Computed values

When LiO<sub>6</sub>V<sub>2</sub>W (space group R3, no. 146) is calculated with DFT (r2SCAN), the total spin moment is 0.00 μB/formula unit.